DFT results

Crystal & Symmetry & Theory & Result \\
\hline
CoSbAs & P2$_{1}$/c, No. 14 & DFT-PBE & magnetic moment per formula unit 0.00 μB \\
Mg4Te3S & Pmm2 & r²SCAN+rVV10 & magnetic moment 0.00 μB/formula unit \\